DFT results

Formula	Space group	Functional	Remark	Result
BeMn₂O₃	Imm2, #44	r2SCAN	not the ground state	conventional cell volume 130.6 Å³; number of formula units Z 2; volume per atom 10.88 Å³
MgCdS₂	P-4m2, #115	BLYP	-	conventional cell volume 208.7 Å³; number of atoms in the cell 8; volume per atom 26.09 Å³
Ta₄Cu₃	P6/mmm, #191	r2SCAN	-	conventional cell volume 106.0 Å³; number of atoms in the cell 7
Sn₅GeSe₆	C2/m, #12	PBEsol	-	conventional cell volume (Z = 2) 612.6 Å³
K₃SmGa₃B₁₂S₁₂I	P6₃22, #182	PBE0	-	conventional cell volume (64 atoms) 1355 Å³; volume per atom 21.17 Å³
Zr₅Al₂C₃	R-3m, #166	r2SCAN	-	conventional cell volume (hexagonal axes, Z = 3) 496.8 Å³
KTe3	Pmmn	r2SCAN+rVV10	-	conventional cell volume 292.4 Å³; number of atoms in the cell 8
CdZnS2	P3m1	LDA	-	conventional cell volume 84.63 Å³; number of formula units Z 1
KRhSe₂	R-3m, #166	r2SCAN	-	conventional cell volume (hexagonal axes, 12 atoms) 274.5 Å³
AlGeTe₃	P-31m, #162	r2SCAN+rVV10	-	conventional cell volume 298.5 Å³; number of formula units Z 2
Tl₂AgNpBr₈	P2/m, #10	r2SCAN+rVV10	-	conventional cell volume 405.6 Å³; number of atoms in the cell 12; volume per atom 33.80 Å³
SrMn4Bi5	P63/mmc	r2SCAN	-	conventional cell volume 537.6 Å³; number of formula units Z 2